First-principles data

crystal, space group, functional, remark, enthalpy of formation [eV/atom]
In7AlN8, Amm2, DFT (LDA), doubtful: it includes the strain energy of another functional's geometry, -0.37